Calculated properties

Task: estimate the PBEsol result for CoFe [R-3m, #166].
Answer: conventional cell volume (hexagonal axes) 64.85 Å³, number of formula units Z 3 and volume per atom 10.81 Å³

Task: estimate the r²SCAN+rVV10 result for CdSiTe3 [I-42d, #122].
Answer: conventional cell volume (Z = 8) 1339 Å³

Task: estimate the r²SCANh result for BaB2HfO6 [R-3, #148].
Answer: conventional cell volume (hexagonal axes, Z = 3) 385.8 Å³

Task: estimate the HSE06 result for Ti4WCo3 [P4/mmm, #123].
Answer: conventional cell volume (8 atoms) 108.8 Å³